formula; space group; case; theory; result
BaTi(BO₃)₂; R-3m; -; r2SCAN+rVV10; calculated Eg (direct) 2.63 eV
fcc Fe; -; -; r²SCAN; "real dielectric function ε1(633 nm) -6.6; imaginary part of the dielectric function at 633 nm 17"
PrAcS₃; Pnma; -; r2SCAN+rVV10 shifted to the HSE06 gap; "static index of refraction (electronic only) 2.52; high-frequency dielectric constant 6.35; refractive index at 589 nm 2.69; optical birefringence (λ → ∞) 0.030; Δn at 589 nm 0.045; direct absorption onset at α = 1 μm⁻¹ 2.66 eV"
Ca₂MgAg; P4/mmm; -; r²SCAN; "absorption cross section per unit volume of a small sphere in water from 400 to 700 nm 39 μm²/μm³; absorption cross section per unit volume of a small sphere in water from 700 to 1350 nm 6.9 μm²/μm³"
Li₂HfP₂; P-3m1; -; r2SCAN+rVV10; magnetic moment 0.00 μB/atom
Ca₃Pt₂Si₄; C2/m; -; r²SCAN; bulk modulus B 85 GPa
HfOsAs(10-10) slab; P-62m; film thickness 16.9 Å; HSE06; vacuum work function 3.90 eV
Cs₂RbInO₃; C2/m; -; HSE06; calculated band-gap energy 3.57 eV
LiSrAs; Pnma; temperature: 600 K; r²SCAN; "lattice thermal conductivity (κl) along [100] 1.1 W/(m K); phonon thermal conductivity along b 1.6 W/(m K); κL along c 0.94 W/(m K)"
ZrCuAuAl; P-6m2; -; r²SCAN; "principal EFG component Vzz at the Cu site 0.40 ×10²¹ V/m²; asymmetry parameter of the electric field gradient at Cu 0.00; absolute value of the nuclear quadrupole coupling constant of copper 2.13 MHz; highest Cu NQR frequency 1.07 MHz; principal EFG component Vzz at the Al site 2.61 ×10²¹ V/m²; asymmetry parameter of the electric field gradient at Al 0.00"
CsRbAuH₃; P6₃/mmc; -; r²SCAN; volume per atom 24.1 Å³/atom
Ca₂RhZn₆; P-3m1; -; r²SCAN; "principal EFG component Vzz at the Ca site 1.18 ×10²¹ V/m²; asymmetry parameter of the electric field gradient at Ca 0.00; absolute value of the nuclear quadrupole coupling constant of calcium 1.17 MHz; highest Ca NQR frequency 0.250 MHz; principal EFG component Vzz at the Rh site 0.69 ×10²¹ V/m²; asymmetry parameter of the electric field gradient at Rh 0.00"